{"formula": "ScNiCuSi2", "sg": "I-4m2, #119", "xc": "r²SCAN", "plasma frequency [eV]": 5.31, "Fermi-surface rms average of v_F [×10⁵ m/s]": 6.52, "ρ_0 × λ [×10⁻¹⁶ Ω m²]": 11.7, "minimum plasma frequency [eV]": 4.73, "ω_p,max [eV]": 6.32, "resistivity–mean free path product along the best axis [×10⁻¹⁶ Ω m²]": 8.38}
{"formula": "ZnPt2Si2", "sg": "C2/m, #12", "xc": "MACE-MPA-0 (machine-learned potential)", "lowest zone-centre optic mode frequency (negative when imaginary) [cm⁻¹]": 42.17}
{"formula": "ilmenite NiTiO3", "sg": "R-3, #148", "case": "+4.5% uniaxial strain along [1-100]", "xc": "PET-OMat-S (machine-learned potential)", "remark": "not the ground state", "strain energy [meV atom⁻¹]": 13.86, "longitudinal stress in uniaxial tension (+) or compression (−) [GPa]": 9.563}
{"formula": "Hf4AlSn", "sg": "I422, #97", "xc": "r²SCAN", "unscreened intraband plasma energy [eV]": 3.39, "minimum unscreened plasma energy over polarizations [eV]": 2.80, "lowest plasmon energy [eV]": 16.15, "solar absorptance of an opaque sample [%]": 48, "luminous transmittance of a 10 nm thick film [%]": 28, "spectral width of the hyperbolic regime [eV]": 0.00}
{"formula": "Pd4Pt4Sn", "sg": "I4/mmm, #139", "xc": "r²SCAN", "unscreened intraband plasma energy [eV]": 5.54, "minimum unscreened plasma energy over polarizations [eV]": 5.28, "−Re(ε)/Im(ε) at a wavelength of 633 nm": 0.66, "solar absorptance of an opaque sample [%]": 28, "luminous transmittance of a 10 nm thick film [%]": 22, "spectral width of the hyperbolic regime [eV]": 0.00}
{"formula": "ordered IrSn1.75Ge0.25", "sg": "P-43m, #215", "xc": "r²SCAN", "second-largest principal plasma energy ħω_p as a fraction of the largest": 1, "integrated solar absorptance A_sol of an optically flat surface [%]": 40, "daylight transmittance at a film thickness of 10 nm [%]": 36, "−Re(ε)/Im(ε) at a wavelength of 633 nm": 0.26, "R at 633 nm [%]": 51, "reflectance difference between polarizations at 633 nm [points]": 0}
{"formula": "PtNi2Si4", "sg": "R-3m, #166", "xc": "MACE-MPA-0 (machine-learned potential)", "lowest zone-centre optic mode frequency (negative when imaginary) [cm⁻¹]": 78.15}
{"formula": "MoNiRu", "sg": "P-6m2, #187", "xc": "LDA (VWN)", "computed energy gap [eV]": 0.00}
{"formula": "Cs6Rb2AuTl6In5", "sg": "R-3c", "xc": "r²SCAN+rVV10", "cell volume per atom [Å^3/atom]": 41.9}
{"formula": "MnNi3Al2", "sg": "P-3m1, #164", "xc": "r²SCAN", "mean atoms-in-molecules (AIM) basin volume for Mn [Å3]": 10.7, "mean atoms-in-molecules (AIM) basin volume for Ni [Å3]": 16.1, "mean atoms-in-molecules (AIM) basin volume for Al [Å3]": 6.1}
{"formula": "(201)-oriented BiTe2 surface", "sg": "C2/m, #12", "case": "outermost layer Te, subsurface Te and 2 Te, from the bulk band edges", "xc": "HSE", "surface electron affinity (EA) [eV]": 4.80}
{"formula": "ScGaAlN3", "sg": "Imm2, #44", "xc": "SCAN+rVV10", "electron effective mass m* [mₑ]": 0.51}